Calculated properties

At the HSE06 hybrid DFT level, SrCrO4 in Imma shows a cell volume (Z = 4) of 371.8 Å³ and a volume per atom of 15.49 Å³.
At the r2SCAN meta-GGA level, ScAsTe in P4/nmm shows a cell volume (Z = 2) of 134.2 Å³.
According to BEEF-vdW, YTaGe in P4/nmm has a cell volume of 127.4 Å³ and a number of formula units Z of 2.
At the r2SCAN meta-GGA level, Nb2Ti3V4 in P-3m1 shows a cell volume (Z = 1) of 140.4 Å³.
According to DFT (PBEsol), DyVO4 in I41/amd has a cell volume (24 atoms) of 315.8 Å³.
At the MACE-MPA-0 (machine-learned potential) level, MnFeRhGe in F-43m shows a cell volume (Z = 4) of 208.7 Å³.
According to DFT (PBE), TiNb4 in I4/mmm has a cell volume of 178.9 Å³ and a number of atoms in the cell of 10.
According to r2SCAN meta-GGA, SrAl4 in I4/mmm has a cell volume of 221.4 Å³, a number of atoms in the cell of 10 and a volume per atom of 22.14 Å³.
At the PET-OMat-S (machine-learned potential) level, Sc2FeIn in P4/mmm shows a cell volume (4 atoms) of 75.05 Å³.
At the BEEF-vdW level, BaSr2Zn in I4/mmm shows a cell volume of 716.4 Å³ and a number of atoms in the cell of 16.
At the DFT (PBEsol) level, YCo2B2C in I4/mmm shows a cell volume of 125.0 Å³ and a number of atoms in the cell of 12.
According to r2SCAN meta-GGA, InW in Pm-3m has a cell volume (Z = 1) of 35.67 Å³.
According to r2SCAN meta-GGA, ordered Rb0.5Li0.5F in P4/nmm has a cell volume (8 atoms) of 137.4 Å³.
At the DFT-LDA level, In6As5N in P31m shows a cell volume of 300.5 Å³, a number of atoms in the cell of 12 and a volume per atom of 25.04 Å³.
According to r2SCAN meta-GGA, beta-TlB3O5 has a cell volume (36 atoms) of 442.4 Å³.
At the DFT (PBEsol) level, SrCa2Al in P4mm shows a cell volume (Z = 1) of 139.8 Å³.
At the PET-OMat-S (machine-learned potential) level, Cs4Au6S5 in P31m shows a cell volume of 542.0 Å³ and a number of atoms in the cell of 15.
At the PBE+U level, YFeGe2O7 in C2/m shows a cell volume of 564.5 Å³ and a number of atoms in the cell of 44.
According to DFT (PBE), Y3AuI3 in P21/m has a cell volume of 477.4 Å³, a number of formula units Z of 2 and a volume per atom of 34.10 Å³.
According to optPBE-vdW, SiGeBi2Se6 in P31m has a cell volume of 293.1 Å³ and a number of formula units Z of 1.
According to DFT (PBEsol), Sn3SiCGe3 in Amm2 has a cell volume of 375.9 Å³ and a number of formula units Z of 2.
According to HSE06 hybrid DFT, YNiSi2 in R-3m has a cell volume (hexagonal axes, Z = 3) of 196.3 Å³.
According to PET-OMat-S+D3(BJ) (machine-learned potential), Ga4AlInN6 in R3 has a cell volume (hexagonal axes) of 429.9 Å³ and a number of atoms in the cell of 36.
According to PET-OMAD-S (machine-learned potential), TiHfCN in P4/mmm has a cell volume of 42.97 Å³ and a number of formula units Z of 1.